Simulation summary

monoclinic Ag2F6Mn [C2/m, no. 12] by r2SCAN meta-GGA → theoretical energy band gap 1.40 eV
La2Zn3Ga4Sn [P-4m2] by r2SCAN meta-GGA (remark: metallic, and in good metals electrons carry most of the heat) → longitudinal sound velocity 4.14 km s⁻¹, shear wave velocity 2.23 km s⁻¹, Debye-averaged speed of sound 2.49 km s⁻¹, θ_Debye 271 K, minimum lattice thermal conductivity κ_min 0.64 W/(m·K)
sinoite (N2OSi2), pair made of an O monovacancy and N on the O site by HSE06 hybrid DFT → (-/2-) charge transition level above the VBM 6.24 eV, (-/2-) charge transition level below the CBM 0.36 eV
hexagonal Al3IrTa2(10-10) surface [P6_3/mmc, no. 194], 4.4 Å thick by r²SCAN+D3(BJ)-ATM+SOC → work function φ 4.01 eV
trigonal Ca2Ga6Pt [P-3m1, no. 164] by r2SCAN meta-GGA → magnitude of CQ(Ga) 23.3 MHz, highest-frequency Ga NQR line 11.9 MHz
monoclinic Au2Cu5 [C2/m, no. 12] by r2SCAN meta-GGA → formation enthalpy -0.03 eV/atom
CrMnAs2 [Pmn21], -0.5% biaxial strain in the (100) plane by MACE-MPA-0 (machine-learned potential) → strain energy per atom 0.341 meV per atom, half-trace of the in-plane stress tensor (compression negative) -0.734 GPa
trigonal As4Se7Sn [P-3m1, no. 164] by r²SCAN + SOC (remark: The undoped crystal's own electrons and holes change the coefficient by 10 μV/K or more up to 10¹⁸ per cm³ at 300 K, up to 10¹⁹ at 600 K and up to 10²⁰ at 900 K, and the second set's often at heavier doping and lower temperature too. Those values, of which some even have their sign reversed, hang on the gap, and on giving electrons and holes the same relaxation time. r2SCAN usually makes a gap too narrow. HSE06 gives these bands a gap of 0.42 eV) → ni(300 K) 5.6e+16 per cm³, ni(600 K) 3e+18 per cm³, ni(900 K) 1.6e+19 per cm³
trigonal MnO6TeZn [P-31c, no. 163] by r²SCAN+U → volume 10.7 Å3/atom
tetragonal AuKO [I4/mmm, no. 139] by HSE06 hybrid DFT (remark: without LO-TO splitting) → top zone-centre optical mode 555 cm-1
orthorhombic Hf2Re6Y(310) surface [Cmcm, no. 63] by r2SCAN meta-GGA → work function φ 3.71 eV
orthorhombic F2NP [Cmc2_1, no. 36] by r²SCAN+rVV10 and r²SCAN (remark: signs depend on the cell's orientation) → piezoelectric matrix element d15 (strain-charge form) -2.5 pC/N, piezoelectric matrix element d24 (strain-charge form) -2.4 pC/N, piezoelectric matrix element d31 (strain-charge form) -1.7 pC/N, piezoelectric matrix element d32 (strain-charge form) -2.8 pC/N, piezoelectric matrix element d33 (strain-charge form) 4.4 pC/N
hexagonal AgAu5Zn3 [P6_3/mcm, no. 193] by r2SCAN meta-GGA → average Bader volume of Ag 16.1 Å^3, average Bader volume of Au 19.4 Å^3, average Bader volume of Zn 11.5 Å^3
monoclinic B2NiO4 [C2/c, no. 15], +−+− spin arrangement by WC → net magnetic moment μ 0.00 μB per atom
amorphous Si0.56Zr0.24Al0.2O0.76N0.76 by r²SCAN+rVV10 (remark: a learned potential made the glass) → harmonic phonon specific heat at 100 K 0.186 J g⁻¹ K⁻¹, harmonic phonon specific heat at 150 K 0.314 J g⁻¹ K⁻¹, harmonic phonon specific heat at 200 K 0.425 J g⁻¹ K⁻¹, harmonic phonon specific heat at 250 K 0.518 J g⁻¹ K⁻¹, harmonic phonon specific heat at 300 K 0.594 J g⁻¹ K⁻¹, harmonic phonon specific heat at 400 K 0.703 J g⁻¹ K⁻¹
tetragonal CaCs2F4(001) surface [I4/mmm, no. 139], 7.4 Å thick by HSEsol → theoretical energy band gap 6.82 eV
monoclinic GeLu2O5 [C2/c, no. 15] by HSE06 hybrid DFT → high-frequency dielectric constant 3.35, refractive index 1.83, birefringence 0.026, reflectance in the transparent region below the gap 0.086, electronic polarisability 11.3 Å³ per formula unit
C13H12O3 [P21] by r²SCAN+rVV10 shifted to the HSE06 gap → n(589 nm) at 16° from c 1.64, refractive index for 589 nm light polarised parallel to the b-axis 1.79, RI at 589 nm (vibration direction 37° from a) 1.99
monoclinic Cu3SSe2TaTe [Cm, no. 8] by r2SCAN meta-GGA → vibrational contribution to the free energy at 50 K 29 meV per atom, vibrational contribution to the free energy at 100 K 24 meV per atom, vibrational contribution to the free energy at 200 K 2 meV per atom, vibrational contribution to the free energy at 298 K -30 meV per atom, vibrational contribution to the free energy at 600 K -173 meV per atom, vibrational contribution to the free energy at 1000 K -421 meV per atom
chabazite-type AlO4P by HSE06 hybrid DFT → theoretical energy band gap 7.50 eV [measured: AlO4P (phase not stated): optical gap = 8.1 eV]
orthorhombic GeO8Si2Ti [Immm, no. 71], (001) in-plane biaxial strain of +0.8% by DFT (PBEsol) → strain energy per atom 2.663 meV per atom, half-trace of the in-plane stress tensor (compression negative) 5.910 GPa
tetragonal AlBaMg2Pt [P4/mmm, no. 123] by r2SCAN meta-GGA → D(EF) with spin-orbit interaction 0.22 per eV per atom
alpha-C2Ce(110) surface, 15.7 Å thick by r²SCAN+D4 → γ_surf 0.94 J m-2
rhombohedral InS2Sc [R-3m, no. 166], Zr substituting for Sc by r²SCAN with HSE06 band edges → (+/0) charge transition level above the VBM 0.83 eV, donor ionization energy (+/0) 0.00 eV
orthorhombic CaIr5Zn7 [Imm2, no. 44] by r2SCAN meta-GGA → R(450 nm) 52 %, R(550 nm) 57 %, R(633 nm) 56 %, R(650 nm) 57 %
tetragonal BeCdS2 [I-42d, no. 122], Cl substituting for S by r²SCAN with HSE06 band edges (remark: further charges may be stable) → (+/-) charge transition level above the VBM 3.12 eV, (+/-) charge transition level below the CBM 0.41 eV
triclinic B4BaHf2O12Pb [P-1, no. 2] by HSE06 hybrid DFT → theoretical band gap in the presence of spin-orbit coupling 5.02 eV
Sr3(BO3)2 [R-3c] by r2SCAN meta-GGA → EFG Vzz (Sr) 8.82 ×10²¹ V/m², EFG asymmetry (Sr) 0.02, magnitude of CQ(Sr) 65.1 MHz, highest-frequency Sr NQR line 10.8 MHz, EFG Vzz (B) 2.68 ×10²¹ V/m², EFG asymmetry (B) 0.00
Rb4PdSi2O7 [P-1] by r2SCAN meta-GGA → O 2p electron count per atom (filled states) 5.2, O 2p-band center vs. VBM (occupied states) -2.94 eV
triclinic C12H8Br2CuN4Se2 [P-1, no. 2] by r²SCAN+rVV10 → Cu 3d electron count per atom (filled states) 9.4, Cu 3d-band center vs. VBM (occupied states) -2.39 eV, C 2p electron count per atom (filled states) 2.8, C 2p-band center vs. VBM (occupied states) -5.11 eV, N 2p electron count per atom (filled states) 3.6, N 2p-band center vs. VBM (occupied states) -4.38 eV
I-42d AgAlS2(110) on P-3m1 HfS2(0001) by r²SCAN+rVV10 → separation work 0.21 J m-2, closest atomic contact across the interface 3.34 Å, dipole potential step across the interface 0.00 eV
tetragonal ordered BaTe0.25Se0.75 [I4/mmm, no. 139] by r²SCAN+rVV10 → me* 0.41 m₀